optB88-vdW run on tetragonal Ta2W2Cu (space group I4/mmm) finished: unit-cell volume (10 atoms) = 161.5 Å³
DFT (PBE) run on cubic SrYbAuAs (space group F-43m) finished: unit cell volume (Z = 4) = 410.7 Å³, volume per atom = 25.67 Å³
SOGGA11 run on hexagonal Ti4AlGeN2 (space group P-6m2) finished: volume of the conventional unit cell = 106.8 Å³, number of formula units Z = 1
PBEsol+D3 run on orthorhombic Cl3F (space group Cmc21) finished: conventional cell volume (16 atoms) = 339.1 Å³, volume per atom = 21.20 Å³
r2SCAN meta-GGA run on W2MoC2Si (space group Amm2) finished: conventional cell volume = 145.9 Å³, number of formula units Z = 2
r2SCAN meta-GGA run on rhombohedral ScIn2YN4 (space group R3m) finished: cell volume V (hexagonal axes) = 308.5 Å³, number of atoms in the cell = 24
rev-vdW-DF2 run on AlB3N4 (space group Pmm2) finished: cell volume (8 atoms) = 79.73 Å³
r2SCAN meta-GGA run on Ba4AlIn3Sn4H4 (space group P3m1) finished: unit cell volume = 419.6 Å³, number of formula units Z = 1
r2SCAN meta-GGA run on cubic NbMn (space group Pm-3m) finished: volume of the unit cell (Z = 1) = 28.40 Å³
DFT (PBEsol) run on rhombohedral calcium cyanamide (CaCN2) (space group R-3m) finished: unit cell volume (hexagonal axes, Z = 3) = 171.1 Å³, volume per atom = 14.26 Å³
PET-OMat-S (machine-learned potential) run on tetragonal Sr4SnTe5 (space group I4/mmm) finished: unit cell volume = 742.4 Å³, number of formula units Z = 2, volume per atom = 37.12 Å³
GFN1-xTB (tight binding) run on cubic InB3N4 (space group P-43m) finished: unit cell volume (Z = 1) = 65.62 Å³